According to r2SCAN+rVV10, Br6Cs2Cu2K (C2/m, monoclinic) has an energy above hull of 51 meV/atom, a cohesive energy of 3.05 eV/atom, a states at Fermi level of 0.43 per eV per atom, an unenhanced Sommerfeld coefficient of 11.2 mJ/(mol K²) and a density of 3.86 g/cm³. At the r2SCAN+rVV10 level, Ag2S (P21212, orthorhombic) shows a vibrational entropy (50 K) of 26.4 J/(mol K), a vibrational entropy (100 K) of 57.3 J/(mol K), a vibrational entropy (200 K) of 100.2 J/(mol K), a vibrational entropy (298 K) of 127.8 J/(mol K), a vibrational entropy (600 K) of 178.8 J/(mol K) and a vibrational entropy (1000 K) of 216.9 J/(mol K). Experimentally, Ag2S (P21/c) has a standard entropy of 144 J/(mol K) (low-temperature form, transition at 448 K). At the PBEsol+DMFT level, Ag6Ni (I4/mmm, tetragonal) shows an electronic heat capacity coefficient γ of 9.849 mJ/(mol K²). At the r²SCAN level, Ca2GePd4Sb3 (P-4m2, tetragonal) shows an energy above hull of 45 meV/atom, a cohesive energy of 3.94 eV/atom, a states at Fermi level of 0.50 per eV per atom, an unenhanced Sommerfeld coefficient of 11.8 mJ/(mol K²), a density of 7.24 g/cm³ and a formation energy with spin-orbit coupling of -0.730 eV/atom. At the PBEsol+DMFT level, GeCu3O4 (Pc) (on the lattice of SnCu3O4) shows an electronic heat capacity coefficient γ of 32.256 mJ/(mol K²). At the r2SCAN+rVV10 level, a-Al-Hf-La-O (cation ratio Al:Hf:La = 65:19:16) (remark: a learned potential made the glass) shows a vibrational entropy at 300 K of 2.02 k_B per atom and a zero-point energy of 79.6 meV/atom. According to PBEsol+DMFT, HfK2O6Ru (Fm-3m, cubic) has an electronic heat capacity coefficient γ of 33.30 mJ/(mol K²). According to PBEsol+DMFT, B4Mn3 (Immm, orthorhombic) has an electronic heat capacity coefficient γ of 63.805 mJ/(mol K²). According to PBEsol+DMFT, C15 NbCr2 (Fd-3m) has an electronic heat capacity coefficient γ of 11.088 mJ/(mol K²). At the r²SCAN level, Ag2Au8Sb (P4/mmm, tetragonal) shows an energy above hull of 50 meV/atom, a cohesive energy of 3.24 eV/atom, a states at Fermi level of 0.33 per eV per atom, an unenhanced Sommerfeld coefficient of 8.7 mJ/(mol K²), a density of 15.3 g/cm³ and a formation energy with spin-orbit coupling of 0.003 eV/atom. At the PBEsol+DMFT level, B3Fe2 (Cmcm, orthorhombic) shows an electronic heat capacity coefficient γ of 34.335 mJ/(mol K²). At the r²SCAN level, AuGaSc2 (P4/mmm, tetragonal) shows an energy above hull of 23 meV/atom, a cohesive energy of 4.33 eV/atom, a states at Fermi level of 0.51 per eV per atom, an unenhanced Sommerfeld coefficient of 4.80 mJ/(mol K²), a density of 7.74 g/cm³ and a formation energy with spin-orbit coupling of -0.764 eV/atom.